[r2SCAN+rVV10 with HSE06 band edges] orthorhombic ordered W₀.₅Mo₀.₅Se₂ (Cmm2), vacant W site (Va_W): (0/-) acceptor level above the valence band = 0.53 eV, (0/-) acceptor level below the conduction band = 0.97 eV, (-/2-) double acceptor level above the valence band = 0.92 eV, (-/2-) double acceptor level below the conduction band = 0.58 eV, (2-/3-) triple acceptor level above the valence band = 1.25 eV, (2-/3-) triple acceptor level below the conduction band = 0.25 eV
[r2SCAN+U+rVV10] triclinic Br1 Cl4 Co1 Ga1 (P1̄): principal component of the electric field gradient at the cobalt site = 3.75 ×10²¹ V/m², asymmetry parameter η of the Co EFG tensor = 0.21, unsigned quadrupole coupling constant (QCC) of Co = 38.1 MHz, highest NQR transition frequency for Co = 8.13 MHz, principal component of the electric field gradient at the gallium site = -7.51 ×10²¹ V/m², asymmetry parameter η of the Ga EFG tensor = 0.60
[r2SCAN+rVV10] MnRuSe2 (P-4m2) (remark: doubtful): cell volume per atom = 20.7 Å³ per atom
[r²SCAN] monoclinic Co1 N3 Sr1 (C2/m), for T = 300 K: median heat-carrier MFP = 16 nm
[DD-RSH-CAM] monoclinic Au2 O11 Se4 (C2/c), substitutional Cl impurity at the O site (Cl_O), 8f lattice site located at 0.13, 0.05, 0.75 (remark: further charges may be stable): (+/0) donor level above the valence band = 2.63 eV, (+/0) donor level below the conduction band = 1.59 eV
[r2SCAN+rVV10] monoclinic Pd1 Se3 Si1 (C2/m), for T = 300 K: lattice contribution to the thermal conductivity along a within one grain of size 100 nm = 0.64 W/m-K, phonon thermal conductivity in the b direction inside one 100 nm grain = 15 W/m-K, phonon thermal conductivity in the c direction inside one 100 nm grain = 0.81 W/m-K
[r²SCAN] tetragonal Cr1 F6 Li2 (P4₂/mnm): maximum local spin moment = 1.941 μ_B
[r²SCAN] tetragonal B1 La1 N1 Ni1 (P4/nmm): average Bader volume of La = 18.9 Å³, average Bader volume of Ni = 12.2 Å³, average Bader volume of B = 6.7 Å³, average Bader volume of N = 14.2 Å³
[r2SCAN with spin–orbit coupling] tetragonal B1 Pr1 Pt3 (P4mm), p-type carriers (remark: The undoped crystal's own electrons and holes change the coefficient by 10 μV/K or more up to 10²¹ per cm³ at 300 K, up to 10²¹ at 600 K and up to 10²¹ at 900 K, and the second set's often at heavier doping and lower temperature too. Those values, of which some even have their sign reversed, hang on the overlap, and on giving electrons and holes the same relaxation time. r2SCAN can close a real gap. In the DFT code and without spin-orbit coupling, HSE06 gives these bands no gap): Seebeck coefficient S at T = 300 K and doping concentration 1e+18 cm⁻³ = -2 uV/K, Seebeck coefficient S at T = 300 K and doping concentration 1e+19 cm⁻³ = -2 uV/K, Seebeck coefficient S at T = 300 K and doping concentration 1e+20 cm⁻³ = -2 uV/K, Seebeck coefficient S at T = 300 K and doping concentration 1e+21 cm⁻³ = 0 uV/K
[PBEsol+DMFT] monoclinic Na1 Se2 Ti1 (C2/c): long-time d-shell moment in the paramagnet (maximum over sites) = 0.710 μ_B, maximum instantaneous local moment of a d shell = 1.577 μ_B, quasiparticle mass enhancement 1/Z = 1.927
[rev-vdW-DF2] trigonal Mo1 Se1 Te1 (P3̄m1): interlayer sliding barrier (at the harder gap if there are two) = 4.95 meV/Å^2
[r2SCAN+SOC] tetragonal Ag2 Al2 La1 (P4/nmm), neutral vacant Al site (Va_Al) (5-fold site), supercell size: 40 atoms: near-Fermi-level density of states (DOS, window half-width ≈ 0.4 eV) = 0.566 states/eV per atom
[HSE03] tetragonal Fe2 S4 Sr1 (I4/m), using the BaFe₂S₄ cell parameters: lowest optical phonon frequency at Γ (imaginary shown as negative) = -60.86 1/cm
[r2SCAN+rVV10] In₀.₅Sn₀.₂₇Ga₀.₁₄Al₀.₀₉Ox glass (remark: a learned potential made the glass): Cahill minimum lattice thermal conductivity at 300 K = 0.93 W/m-K, glass-limit thermal conductivity from Cahill's formula for T ≫ Θ_D = 1.0 W/m-K, longitudinal speed of sound = 5.18 km s⁻¹, transverse sound speed c_T = 2.59 km s⁻¹
[PET-OMat-S (machine-learned potential)] chalcopyrite copper aluminum ditelluride, (001)-plane biaxial strain: -1.6%: cell volume per atom = 27.6 Å³ per atom
[PBEsol] hexagonal Co1 Ti3 (P6₃/mmc), using the Ti₃Ga cell parameters: near-Fermi-level density of states (DOS, window half-width ≈ 0.2 eV) = 1.773 states/eV per atom
[r²SCAN] monoclinic Ir4 Zn3 Zr2 (C2/m): mean net atomic charge of Zr from Bader analysis = 1.76 e, mean net atomic charge of Ir from Bader analysis = -1.09 e, mean net atomic charge of Zn from Bader analysis = 0.29 e
[r2SCAN+rVV10 shifted to the HSE06 gap] orthorhombic F3 O4 S1 Sb1 (P2₁2₁2₁): refractive index at 589 nm for light polarized along a = 1.61, n (E ∥ b, λ = 589 nm) = 1.60, refractive index n_c at 589 nm = 1.60
[r²SCAN] orthorhombic Ag2 Al1 Ba1 Zn1 (Imm2): cell volume per atom = 23.5 Å³ per atom
[r2SCAN+U] trigonal Co1 F6 Hg1 Zn1 (P3̄1c): E above hull = 26 meV per atom, density = 6.12 g/cm^3, energy of formation including the spin-orbit interaction = -2.165 eV/atom
[r2SCAN with spin–orbit coupling] tetragonal Au1 K1 Se2 (P4/mbm), negative charge carriers (e⁻) (remark: The undoped crystal's own electrons and holes change the coefficient by 10 μV/K or more up to 10¹⁹ per cm³ at 900 K, and the second set's often at heavier doping and lower temperature too. Those values hang on the gap, and on giving electrons and holes the same relaxation time. r2SCAN usually makes a gap too narrow. HSE06 gives these bands a gap of 1.60 eV): Seebeck coefficient S at T = 900 K and doping concentration 1e+18 cm⁻³ = -472 uV/K, Seebeck coefficient S at T = 900 K and doping concentration 1e+19 cm⁻³ = -577 uV/K, Seebeck coefficient S at T = 900 K and doping concentration 1e+20 cm⁻³ = -390 uV/K, Seebeck coefficient S at T = 900 K and doping concentration 1e+21 cm⁻³ = -194 uV/K
[HSE06] triclinic Fe1 O9 P3 Rb1 (P1): calculated E_g = 3.97 eV
[r²SCAN] tetragonal Au1 Ga8 Mg2 (P4/mmm): average Bader volume of Mg = 6.3 Å³, average Bader volume of Au = 23.9 Å³, average Bader volume of Ga = 20.5 Å³
[r2SCAN+rVV10] monoclinic Br2 I1 O1 U1 (C2/m): unsigned quadrupole coupling constant (QCC) of I = 331 MHz, highest NQR transition frequency for I = 98.2 MHz
[r2SCAN+rVV10] monoclinic C₁₂H₁₂N₂S₂ (P2₁/c): principal component of the electric field gradient at the nitrogen site = -9.16 ×10²¹ V/m², asymmetry parameter η of the N EFG tensor = 0.16, unsigned quadrupole coupling constant (QCC) of N = 4.53 MHz, highest NQR transition frequency for N = 3.58 MHz, principal component of the electric field gradient at the sulfur site = -22.0 ×10²¹ V/m², asymmetry parameter η of the S EFG tensor = 0.84
[r²SCAN] monoclinic Ga2 Ir1 La1 (P2₁/m): C44 = 38.9 GPa, C55 = 15.2 GPa, C66 = 68.5 GPa, C15 = -2.2 GPa, C25 = 9.1 GPa, C35 = -0.7 GPa
[HSE06] monoclinic Ag2 Au4 Ba1 Sr1 Zn4 (C2/m), at p = 1.5 GPa: near-Fermi-level density of states (DOS, window half-width ≈ 0.4 eV) = 0.306 states/eV per atom
[r2SCAN+rVV10 and r2SCAN] orthorhombic Al2 Ba3 P4 (Pnma): Fröhlich coupling constant α for electrons = 1.47, stabilisation energy of the electron polaron = 43 meV, electron polaron effective mass = 1.1 m_e, valence-band Fröhlich constant = 1.61, polaron binding energy for holes = 47 meV, polaron-renormalised hole mass = 1.3 m_e
[r²SCAN] hexagonal Mo2 N3(112̄4) slab (P6₃/mcm): specific surface energy = 1.45 J m-2
[HSE06] rhombohedral I1 Sb1 Yb2 (R3̄m): calculated smallest valence-to-conduction band separation at the same k-point = 1.32 eV, calculated band gap with SOC = 0.63 eV, calculated minimum direct band gap with spin-orbit coupling = 0.91 eV
[r2SCAN with HSE06 band edges] AlTaO4 (Pbcn), Ni on Ta's site, in the growth that favours it most (remark: further charges may be stable): ΔH_f (E_F = E_VBM + E_g/2) = 2.05 eV
[r2SCAN+rVV10] monoclinic P1 S2 Te3 Y6 (C2/m): barycentre of the filled part of the Te 5p band referenced to the Fermi energy = -4.00 eV, 3p orbital population per S atom (occupied states) = 4.6, barycentre of the filled part of the S 3p band referenced to the Fermi energy = -5.51 eV